DFT results

At the r2SCAN level, Sn6Te2Se3 in C2 shows a conventional cell volume (Z = 2) of 646.0 Å³.
According to r2SCAN, BaGd<sub>6</sub>Sc<sub>7</sub>O<sub>13</sub>F in R3 has a volume of the unit cell (hexagonal axes, Z = 3) of 1520 Å³ and a volume per atom of 18.09 Å³.
At the r2SCAN level, LaHf2N3 in P63mc shows a unit cell volume (Z = 2) of 160.2 Å³.
At the r2SCAN level, HgGa<sub>2</sub>SiAs<sub>4</sub> in I-42m shows a volume of the conventional unit cell (16 atoms) of 374.1 Å³.
According to r2SCAN+rVV10, NaTl2RhCl6 in Fm-3m has a unit cell volume (Z = 4) of 985.2 Å³.
According to SOGGA11, TaCo<sub>4</sub> in I4/m (remark: doubtful: it relaxed to a cell whose proportions differ from the given one's by over 8%) has a unit cell volume (10 atoms) of 124.9 Å³.
At the r2SCAN+rVV10 level, Ca<sub>3</sub>BiP in Pm-3m shows a cell volume (5 atoms) of 156.2 Å³.
According to PBEsol, LaIr<sub>2</sub>Al<sub>2</sub> in P4/nmm has a unit cell volume (10 atoms) of 185.4 Å³.
According to BEEF-vdW, LuScCF<sub>2</sub> in C2/m has a cell volume (Z = 4) of 284.3 Å³.
At the SevenNet-l3i5 (machine-learned potential) level, Pd4GeSi3 in Pm shows a unit cell volume of 124.3 Å³ and a number of atoms in the cell of 8.
At the PBE+U level, LiCo<sub>3</sub>Pt<sub>4</sub>O<sub>12</sub> in Im-3 shows a cell volume V (Z = 2) of 432.4 Å³ and a volume per atom of 10.81 Å³.
According to MACE-MPA-0+D3(BJ) (machine-learned potential), Sn2S3Se in P3m1 has a volume of the conventional unit cell of 140.0 Å³ and a number of formula units Z of 1.